{"compound": "RbInSnBr6", "space_group": "P312", "method": "r2SCAN+rVV10", "magnitude of the Br quadrupole coupling constant [MHz]": 158, "highest nuclear quadrupole resonance frequency of bromine [MHz]": 88.5}
{"compound": "AlPd6Sc", "space_group": "P4/mmm, tetragonal", "method": "r2SCAN", "magnitude of the Al quadrupole coupling constant [MHz]": 1.06, "highest nuclear quadrupole resonance frequency of aluminum [MHz]": 0.318}
{"compound": "InBaRb2As2", "space_group": "Pmc2_1, orthorhombic", "method": "r2SCAN+rVV10", "magnitude of the In quadrupole coupling constant [MHz]": 90.4, "highest nuclear quadrupole resonance frequency of indium [MHz]": 14.1}
{"compound": "ZrNiPdAl5", "space_group": "I4mm", "method": "r2SCAN", "magnitude of the Ni quadrupole coupling constant [MHz]": 4.31, "highest nuclear quadrupole resonance frequency of nickel [MHz]": 2.15}